Simulation summary

## ZnPbSSe in R3m
PET-MAD-S 1.6 (machine-learned potential) results
cell volume (hexagonal axes, Z = 3): 308.1 Å³

## YHg in Pm-3m
rSCAN results
unit cell volume: 51.00 Å³
number of atoms in the cell: 2
volume per atom: 25.50 Å³

## PdZn7 in Fm-3m
SG4 results
conventional cell volume (32 atoms): 440.3 Å³

## HfTiSn2S4Se4 in P1
vdW-DF3-opt2 results
unit cell volume: 284.2 Å³
number of formula units Z: 1

## CaSbNO2 in Ima2
MACE-MPA-0+D3(BJ) (machine-learned potential) results
volume of the unit cell (20 atoms): 254.8 Å³

## Cd2STe in R3m
PET-OMAD-S (machine-learned potential) results
conventional cell volume (hexagonal axes, 12 atoms): 350.9 Å³
volume per atom: 29.24 Å³

## Gd5IrTe4 in I4/m
r²SCAN+rVV10 results
unit cell volume: 588.6 Å³
number of formula units Z: 2

## PbSrZrSnO6 in F-43m
rVV10 results
cell volume (Z = 4): 574.1 Å³
volume per atom: 14.35 Å³

## rubidium lead trichloride (RbPbCl3) in R3m
r²SCAN+rVV10 results
volume of the unit cell (hexagonal axes): 737.1 Å³
number of formula units Z: 3

## Pb3CdS2Te2 in P4/mmm
GGA-PBE results
cell volume V: 240.1 Å³
number of formula units Z: 1

## CdGePBi in R3m
GGA-PBEsol results
unit cell volume (hexagonal axes): 296.6 Å³
number of atoms in the cell: 12

## La6CBi2 in Fm-3m
r²SCAN+rVV10 results
conventional cell volume (36 atoms): 1070 Å³

## Zn5S2Se2Te in R3m
Stillinger-Weber (force field) results
cell volume (hexagonal axes): 687.1 Å³
number of formula units Z: 3

## defect chalcopyrite zinc indium telluride
r²SCAN+rVV10 results
volume of the unit cell: 467.7 Å³
number of formula units Z: 2

## TaWAl6 in P4/mmm
r²SCAN+SOC results
cell volume: 122.1 Å³
number of atoms in the cell: 8
volume per atom: 15.26 Å³

## rocksalt hafnium(III) nitride
GGA-PBEsol results
unit cell volume (8 atoms): 90.93 Å³
volume per atom: 11.37 Å³

## Rh6IrPt in P4/mmm
GGA-PBEsol results
volume of the conventional unit cell (Z = 1): 109.9 Å³

## NpBi in Fm-3m
r²SCAN results
volume of the conventional unit cell: 273.9 Å³
number of formula units Z: 4
volume per atom: 34.24 Å³

## Cs2PdTe2 in Immm
WC results
cell volume V (Z = 2): 370.3 Å³
volume per atom: 37.03 Å³

## Ti2MoFe in P4/mmm
GGA-PBEsol results
unit cell volume: 55.58 Å³
number of formula units Z: 1

## BeHgZnS3 in Imm2
PET-OMat-S (machine-learned potential) results
cell volume: 240.6 Å³
number of formula units Z: 2

## GaB3N4 in C2/m
rev-vdW-DF2 results
unit cell volume: 321.3 Å³
number of formula units Z: 4

## Y3GaN in Pm-3m
GGA-PBEsol results
unit cell volume: 103.4 Å³
number of formula units Z: 1

## Pt in I4/mmm
MEAM (force field) results
volume of the unit cell (2 atoms): 30.16 Å³